Computed values

According to DFT-PBE, the +2% strained H-Si(O)(O)-S-Si-OH dimer has a strain plus steric repulsion energy of 0.58 eV per dimer and an IP of 4.67 eV. According to DFT-PBE, the HO–Si–O–Si(O)(O)–NH2 surface dimer under +0.5% strain has a strain plus steric repulsion energy of -0.15 eV per dimer and an IP of 3.89 eV. At the DFT-PBE level, H–Si–O–Si(O)–OCH3 surface dimer (ε = +1%) shows a strain plus steric repulsion energy of 0.53 eV per dimer and an IP of 4.09 eV. According to DFT-PBE, H2N–Si–Si–CH3 dimers at +1.5% strain has a strain plus steric repulsion energy of 0.19 eV per dimer and an IP of 3.66 eV. At the DFT-PBE level, the H–Si–Si–OCH3 surface dimer under −1% strain shows a strain plus steric repulsion energy of 0.11 eV per dimer and an IP of 3.90 eV.